{"formula": "Fe2Ni", "sg": "No. 65", "xc": "vdW-DF2", "formation energy per atom [eV/atom]": 0.02}
{"formula": "Cu2GeTe2S", "sg": "No. 44", "xc": "DFT (r2SCAN)", "ε2^inter(0.5 eV)": 24, "ε2^inter(0.75 eV)": 16, "ε2^inter(1 eV)": 11, "ε2^inter(1.25 eV)": 10, "ε2^inter(1.5 eV)": 9.3, "ε2^inter(2 eV)": 5.1}
{"formula": "CaMn3Br8", "sg": "No. 166", "xc": "r²SCAN+U+rVV10", "E_exf per unit area [meV/Å^2]": 11.8, "exfoliation energy E_exf [meV/atom]": 53, "single-layer ionisation potential [eV]": 7.05, "χ (monolayer) [eV]": 3.28}
{"formula": "C8H28F6N2O4V2", "sg": "No. 2", "case": "at 1 GPa", "xc": "r²SCAN+D3(BJ)", "highest spin moment of any atom [μB]": 0.792}
{"formula": "Ga2Ti5N3", "sg": "No. 166", "xc": "DFT (r2SCAN)", "a-axis plasma energy [eV]": 3.1, "Drude plasma energy ħω_p in the c direction [eV]": 2.6}
{"formula": "cubic Ca2Sn", "sg": "No. 225", "case": "As_Sn, 1 in 8", "xc": "hybrid DFT (HSE06)", "calculated occupied-unoccupied gap [eV]": 0.000}
{"formula": "Zn2Sn", "sg": "No. 44", "xc": "DFT (r2SCAN)", "bulk modulus K [GPa]": 65}
{"formula": "Na5Zr2F13", "sg": "No. 12", "xc": "DFT (r2SCAN)", "remark": "without LO-TO splitting", "maximum zone-center phonon frequency (no LO-TO splitting) [cm^-1]": 575}